At the DFT (r2SCAN) level, Mo1 Ni1 Pt2 [I4/mmm] shows a sizes of spin moments (with spin-orbit coupling, Mo) of 0.28 μB and a net spin moment (with spin-orbit coupling) of 0.32 μB per formula unit.
At the r2SCAN+rVV10 level, Ce1 Te6 Tl9 [I4/m] shows a sizes of spin moments (with spin-orbit coupling, Ce) of 1.04 μB and a net spin moment (with spin-orbit coupling) of 0.99 μB per formula unit.
According to r2SCAN+rVV10, Tl3Pu3SnS8 [R-3m] has a sizes of spin moments (with spin-orbit coupling, Pu) of 4.43 μB.
According to r2SCAN+rVV10, Cs3 S6 Sc2 U1 [C2/m] has a sizes of spin moments (with spin-orbit coupling, U) of 2.30 μB and a net spin moment (with spin-orbit coupling) of 2.87 μB per formula unit.
According to DFT (r2SCAN), Sc3PuS4 [R-3m] has a sizes of spin moments (with spin-orbit coupling, Pu) of 4.76 μB and a net spin moment (with spin-orbit coupling) of 5.25 μB per formula unit.